Calculated properties

We ran DFT-r2SCAN on WZnSrBaO6 in F-43m and found that its largest electrons' part of the Pockels coefficient is 0.09 pm/V and its refractive index is 2.113.